DFT results

When C_O in Ti₃O₃N₂ (No. 8) (2a site (0.11, 0, 0.18), in equilibrium with the host's decomposition products) is calculated with r2SCAN with HSE06 band edges (remark: further charges may be stable), the defect formation energy at the valence band maximum (q = +4) is -5.18 eV and the defect formation energy at the valence band maximum (q = -2) is 7.47 eV.

We ran r2SCAN with HSE06 band edges on C_As in Ba₃(BO₃)As (No. 194) (at the allowed chemical potentials that minimize its formation energy) and found that its defect formation energy at the valence band maximum (q = +2) is 2.34 eV, its defect formation energy at the valence band maximum (q = +1) is 2.47 eV, its defect formation energy at the valence band maximum (q = 0) is 3.20 eV and its defect formation energy at the valence band maximum (q = -1) is 4.55 eV.

When V_Bi in TbBi₂O₄Br (No. 123) (at the allowed chemical potentials that minimize its formation energy) is calculated with r2SCAN with HSE06 band edges (remark: further charges may be stable), the defect formation energy at the valence band maximum (q = +3) is 2.98 eV, the defect formation energy at the valence band maximum (q = +2) is 2.84 eV, the defect formation energy at the valence band maximum (q = +1) is 3.42 eV, the defect formation energy at the valence band maximum (q = 0) is 4.34 eV, the defect formation energy at the valence band maximum (q = -1) is 5.60 eV and the defect formation energy at the valence band maximum (q = -3) is 7.00 eV.

When N on O's site in BaNbSbO6 (P-31c) (in the growth that favours it most) is calculated with r2SCAN with HSE06 band edges, the defect formation energy at the valence band maximum (q = +1) is 1.96 eV, the defect formation energy at the valence band maximum (q = 0) is 3.82 eV and the defect formation energy at the valence band maximum (q = -1) is 5.98 eV.